formula  space group  theory  result
SrCu$_9$Ga$_4$  I4/mcm  r2SCAN  worst-axis ρ$_{0λ}$ 15.3 ×10⁻¹⁶ Ω m²
Mg4WRh5  P4/mmm  r2SCAN  worst-axis ρ$_{0λ}$ 20.6 ×10⁻¹⁶ Ω m²
BaSb$_3$  C2/m  r2SCAN+rVV10  worst-axis ρ$_{0λ}$ 309 ×10⁻¹⁶ Ω m²
CaCo2In3  Cmcm  r2SCAN  worst-axis ρ$_{0λ}$ 26.0 ×10⁻¹⁶ Ω m²; transport spin polarization 56 %
Nb4C2PS  P-6m2  r2SCAN  worst-axis ρ$_{0λ}$ 20.7 ×10⁻¹⁶ Ω m²
Y$_4$GaSn  C2/c  r2SCAN  worst-axis ρ$_{0λ}$ 77.4 ×10⁻¹⁶ Ω m²; transport spin polarization 11 %
La$_3$Y$_2$TaN$_6$  C2/m  r2SCAN  worst-axis ρ$_{0λ}$ 20.4 ×10⁻¹⁶ Ω m²
Sc$_4$Mg$_5$Pd$_2$  P2/m  r2SCAN  worst-axis ρ$_{0λ}$ 22.5 ×10⁻¹⁶ Ω m²
TbReB$_4$  Pbam  r2SCAN  worst-axis ρ$_{0λ}$ 43.1 ×10⁻¹⁶ Ω m²
Ba$_2$GaSb$_2$  C2/m  r2SCAN+rVV10  worst-axis ρ$_{0λ}$ 131 ×10⁻¹⁶ Ω m²
laitakarite (Bi$_4$Se$_2$S)  -  r2SCAN+rVV10  worst-axis ρ$_{0λ}$ 429 ×10⁻¹⁶ Ω m²
Sc$_2$RhZn  Pmma  r2SCAN  worst-axis ρ$_{0λ}$ 21.3 ×10⁻¹⁶ Ω m²
FeNi$_{14}$P  P4/mmm  r2SCAN  worst-axis ρ$_{0λ}$ 11.3 ×10⁻¹⁶ Ω m²; transport spin polarization 51 %